Calculated properties

crystal, symmetry, method, valence-band separation Ev1 − Ev2 [eV]
C16H13N3O5, "P2_1, #4", r2SCAN+rVV10, 0.00
Rb3CeDy3Se8, "R-3m, #166", r2SCAN+rVV10, 0.00
Sm6WO12, "R-3, #148", DFT-r2SCAN, 0.00
TlNbF6, "Fm-3m, #225", DFT-r2SCAN, 1.60
Pb2Se5, "P1, #1", r2SCAN+rVV10, 0.82
RbNa2In3Br6, C2/m, r2SCAN+rVV10, 0.24
K3ScSb2, "Ibam, #72", r2SCAN+rVV10, 0.51
Li3LaI6, C2, r2SCAN+rVV10, 0.00
Sr6Br5Cl7, "Amm2, #38", r2SCAN+rVV10, 0.00
C10H9BrClNO2, "P2_1, #4", r2SCAN+rVV10, 0.00
Sr5Ga2As6, "Pbam, #55", r2SCAN+rVV10, 0.00
Rb2SrCaCl6, "P2_1/c, #14", r2SCAN+rVV10, 0.00